DFT results

PET-OMat-S+D3(BJ) (machine-learned potential) predicts that As2Se3 in C2/m, monoclinic has a unit cell volume of 464.5 Å³, a number of atoms in the cell of 20 and a volume per atom of 23.23 Å³.
DFT (LDA) predicts that HgZn5Se2Te4 in P3m1, trigonal has a unit cell volume of 318.2 Å³ and a number of formula units Z of 1.
DFT-PBEsol gives Cd3HgTe4 in Amm2, orthorhombic a unit cell volume of 579.8 Å³ and a number of formula units Z of 2.
Stillinger-Weber (force field) predicts that HgCd3Se2Te2 in R3m, rhombohedral has a unit cell volume (hexagonal axes) of 736.9 Å³ and a number of formula units Z of 3.
SevenNet-0 (machine-learned potential) gives Zr7Cr in Cmmm, orthorhombic a unit cell volume of 353.4 Å³, a number of atoms in the cell of 16 and a volume per atom of 22.09 Å³.
PBE+D3 predicts that K2PbPBr in Cmmm (remark: doubtful: the k-mesh, or the interpolation on it, may be too coarse) has a unit cell volume of 357.3 Å³ and a number of formula units Z of 2.
r2SCAN+rVV10 predicts that ScAlZrSe5 in P-1 has a unit cell volume (16 atoms) of 407.8 Å³.
DFT (r2SCAN) predicts that Mo4Pt5Pd in P4/mmm, tetragonal has a unit cell volume (Z = 1) of 151.4 Å³.